AgGaHg2Te4 in #121 by HSE06+D3 → magnetic moment per formula unit 0.00 μB
KNb4O6 in #123 by PBE → magnetic moment per formula unit 0.00 μB
weberite-type CrF7Na2Ni by r2SCAN → magnetic moment per formula unit 4.99 μB
C2Cl2N2 in #71 by r2SCAN+D4 → magnetic moment per formula unit 0.00 μB
Br3EuTl in #63 by r2SCAN+rVV10 → magnetic moment per formula unit 7.0 μB
AlC4Ta3 in #221 by r2SCAN → magnetic moment per formula unit 0.00 μB
GaLi in #227 by r2SCAN → magnetic moment per formula unit 0.00 μB
LaAl5 in P6/mmm by r2SCAN → magnetic moment per formula unit 0.00 μB
GeOs5Ti4 in #12 by r2SCAN → magnetic moment per formula unit 0.00 μB
InPdSb in #131 by r2SCAN+rVV10 → magnetic moment per formula unit 0.00 μB
B2Be2O5 in #41 by r2SCAN → magnetic moment per formula unit 0.00 μB
B4ScV in #191 by r2SCAN → magnetic moment per formula unit 0.00 μB